Calculated properties

r²SCAN+rVV10 gives tetragonal NiLa2Sb4 (P-4m2, no. 115) a C11 of 125 GPa, a C12 of 63.2 GPa, a C13 of 40.9 GPa, a C33 of 106 GPa and a C66 of 54.5 GPa.

r²SCAN predicts that tetragonal AlCuSe2 (P-4m2, no. 115) (lattice fixed to that of CuAlS2) has an average distance from each atom to its closest neighbor of 2.276 Å and an average distance from the Se site to its 4 nearest neighbors of 2.283 Å.

r²SCAN predicts that orthorhombic FeB (Cmcm, no. 63) (calculated at 600 K) has a 50% thermal conductivity accumulation frequency of 150 cm^-1 and a 90% thermal conductivity accumulation frequency of 217 cm^-1.

r²SCAN+rVV10 predicts that rhombohedral EuKBr3 (R-3, no. 148) has an electron effective mass in the ab plane of 0.37 m_0 and an effective electron mass in the c direction of 0.40 m_0.

r²SCAN predicts that tetragonal GaBe2CuSe4 (I-42m, no. 121) has a Fröhlich polaron binding energy Ep (hole) of 23 meV and an electron polaron binding energy (Fröhlich model) of 19 meV.

r²SCAN+rVV10 predicts that CsIn2PuBr6 (P1) has a NN Pu–Br separation of 2.86 Å, a NN In–Br separation of 3.00 Å and a NN Cs–Br separation of 3.46 Å.

r²SCAN+U gives triclinic Np3NiK2O12 (P-1, no. 2) an occupation n_5f per Np atom of 3.5, a VBM-referenced center of mass of the occupied Np 5f partial DOS of -1.90 eV, an occupation n_2p per O atom of 4.5 and a VBM-referenced center of mass of the occupied O 2p partial DOS of -2.39 eV.

r²SCAN and HSE06 gives berthierite (FeSb2S4) (Pnma, no. 62) a highest polar LO phonon frequency of 354 cm^-1.

r²SCAN with HSE06 band edges predicts that the point defect Ba_i in monoclinic BaHfP2O8 (C2/m, no. 12) (remark: further charges may be stable) has a double donor level (2+/+) above Ev of 5.37 eV and a double donor level (2+/+) below Ec of 1.46 eV.

EAM (force field) gives tetragonal Pt4MoW (P4/mmm, no. 123) a lowest optical phonon frequency at Γ (imaginary shown as negative) of 47.41 cm^-1.

MACE-MPA-0 (machine-learned potential) predicts that hexagonal AlNb4SiC2 (P-6m2, no. 187) has an E_form of -0.57 eV atom⁻¹.

r²SCAN+rVV10 with HSE06 band edges gives the Fm-3m KF(100)/F-43m CuI(100) interface a hole barrier from KF into CuI of -3.34 eV and an electron barrier from CuI into KF of 2.50 eV.

r²SCAN predicts that orthorhombic GaCuLa2 (Pmmn, no. 59) has a magnetic moment per atom of 0.00 μB/atom.

r²SCAN gives rhombohedral IrNi2MgO6 (R3, no. 146) a magnetic Curie temperature of 314 K, a molecular-field ordering temperature of 474 K, a Curie–Weiss temperature of -575 K, a width of the magnon spectrum of 171 meV, a stiffness constant D in the magnon dispersion E = Dq² of 1120 meV Å² and a micromagnetic exchange constant of 4.4 pJ/m.

r²SCAN+rVV10 gives monoclinic Bi3Pt2Sr2 (C2/m, no. 12) a principal EFG component Vzz at the Sr site of 4.86 ×10²¹ V/m², an electric field gradient asymmetry η at the strontium nucleus of 0.79, a Sr quadrupolar coupling magnitude of 35.9 MHz and a Sr NQR frequency ν_NQR (highest line) of 5.67 MHz.

Measurements on BaSiF6 (R-3m) find a density of 4.29 g/cm³ (294 K). r²SCAN predicts that BaSiF6 (R-3m) has a modulus of rigidity (G) of 28.8 GPa, a Young's modulus E of 74.8 GPa, a Poisson's ratio σ of 0.30, a calculated density of 4.44 g/cc, an incompressibility K of 62.4 GPa and a universal anisotropy index A^U of 0.85.